Calculated properties

r2SCAN gives MgNiRh2 in P4/mmm an ε_1 at 633 nm of -14 and an imaginary part of the relative permittivity at 633 nm of 21.
r2SCAN predicts that YGe in I4_1/amd has an imaginary part of the interband dielectric function at 3 eV of 15 and an imaginary part of the interband dielectric function at 5 eV of 9.3.
r²SCAN+rVV10 gives Sr2CaBiN in P4/mmm (at 300 K) a lattice thermal conductivity κ_L in the a direction of 3.2 W m⁻¹ K⁻¹, a lattice contribution to the b-axis thermal conductivity of 3.2 W m⁻¹ K⁻¹ and a lattice thermal conductivity along [001] of 3.7 W m⁻¹ K⁻¹.
WC predicts that Ca2Zn2S3O in Pmm2 has a hole effective mass (harmonic mean over directions) of 0.460 m_0.